Computed values

SrCd2In (Amm2) by r2SCAN → highest vibration at Γ, without the longitudinal shift 142 cm⁻¹, lowest optical vibration 47 cm⁻¹, frequency of Sr in step with its own copies 99.3 cm⁻¹